rhombohedral Ba2CuReO6 [R-3m, No. 166]; r2SCAN shifted to the HSE06 gap; refractive index in the long-wavelength limit: 2.73; optical permittivity ε_opt: 7.48; refractive index at 589 nm: 2.91; birefringence Δn at long wavelengths: 0.100; 589 nm birefringence: 0.877; threshold energy for direct absorption of 1 per micrometer: 1.67 eV
CsRb2Mn3Cl9 [R-3m]; r2SCAN+U+rVV10 shifted to the HSE06 gap; refractive index in the long-wavelength limit: 1.74; optical permittivity ε_opt: 3.01; refractive index at 589 nm: 1.76; birefringence Δn at long wavelengths: 0.014; 589 nm birefringence: 0.015; νd: 42
monoclinic Na3LaU2Te6 [C2/m, No. 12]; r2SCAN+rVV10 shifted to the HSE06 gap; refractive index in the long-wavelength limit: 2.73; optical permittivity ε_opt: 7.47; refractive index at 589 nm: 2.53; birefringence Δn at long wavelengths: 0.435; 589 nm birefringence: 0.080; threshold energy for direct absorption of 1 per micrometer: 1.28 eV
monoclinic LiBiGe2O6 [C2/c, No. 15]; r2SCAN shifted to the HSE06 gap with spin–orbit coupling; refractive index in the long-wavelength limit: 1.94; optical permittivity ε_opt: 3.76; refractive index at 589 nm: 2.00; birefringence Δn at long wavelengths: 0.054; 589 nm birefringence: 0.055; νd: 21
trigonal Rb2Zr(AsO4)2 [P-3, No. 147]; r2SCAN shifted to the HSE06 gap; refractive index in the long-wavelength limit: 1.64; optical permittivity ε_opt: 2.70; refractive index at 589 nm: 1.66; birefringence Δn at long wavelengths: 0.000; 589 nm birefringence: 0.000; νd: 47
rhombohedral Sr2PbV2O8 [R3m, No. 160]; r2SCAN shifted to the HSE06 gap with spin–orbit coupling; refractive index in the long-wavelength limit: 2.12; optical permittivity ε_opt: 4.48; refractive index at 589 nm: 2.18; birefringence Δn at long wavelengths: 0.030; 589 nm birefringence: 0.030; νd: 23
triclinic NaV3O6 [P-1, No. 2]; r2SCAN+U shifted to the HSE06 gap; refractive index in the long-wavelength limit: 2.53; optical permittivity ε_opt: 6.39; refractive index at 589 nm: 2.58; birefringence Δn at long wavelengths: 0.420; 589 nm birefringence: 0.304; threshold energy for direct absorption of 1 per micrometer: 1.72 eV
tetragonal GdOCl [P4/nmm, No. 129]; r2SCAN shifted to the HSE06 gap; refractive index in the long-wavelength limit: 1.96; optical permittivity ε_opt: 3.85; refractive index at 589 nm: 1.99; birefringence Δn at long wavelengths: 0.038; 589 nm birefringence: 0.040; νd: 51